Calculated properties

Task: estimate the r2SCAN meta-GGA result for the cubic Laves phase ScAl₂ (311) surface.
Answer: γ_surf 1.5 J m⁻²

Task: estimate the r2SCAN+rVV10 result for a (210)-oriented surface of dipotassium tetrathiomolybdate (K₂MoS₄) (No. 62).
Answer: γ_surf 0.3 J m⁻²

Task: estimate the r2SCAN meta-GGA result for the (001) surface of Cr2As (P4/nmm) (ending in Cr over As).
Answer: γ_surf 0.8 J m⁻²

Task: estimate the r2SCAN meta-GGA result for the (110) surface of NaZn2Al4 (Cmmm).
Answer: γ_surf 0.8 J m⁻²

Task: estimate the r2SCAN+rVV10 result for the (112) surface of CuAu-ordered GaAlAs2 (P-4m2).
Answer: γ_surf 0.9 J m⁻²

Task: estimate the r2SCAN+rVV10 result for the WMoCrC₃ (11-20) surface (No. 156) (5.7 Å slab).
Answer: γ_surf 3.9 J m⁻²

Task: estimate the r2SCAN meta-GGA result for the HgCdTe₂ (100) surface (No. 55).
Answer: γ_surf 0.1 J m⁻²

Q: What does r2SCAN meta-GGA give for a (312)-oriented surface of ditungsten boride (W₂B) (No. 140)?
A: The γ_surf is 3.5 J m⁻².

Q: What does r2SCAN meta-GGA give for the Cu₇SnS₈ (331) surface (No. 216) (remark: perhaps lowered by a distortion)?
A: The γ_surf is 0.4 J m⁻².

Task: estimate the r2SCAN meta-GGA result for the L21 Co₂MnAl (210) surface.
Answer: γ_surf 2.4 J m⁻²

Q: What does r2SCAN meta-GGA give for the Sm₂AlS (101) surface (No. 63)?
A: The γ_surf is 0.9 J m⁻².

Task: estimate the r2SCAN+rVV10 result for the SrBiVO₅ (01-1) surface (No. 2).
Answer: γ_surf 0.7 J m⁻²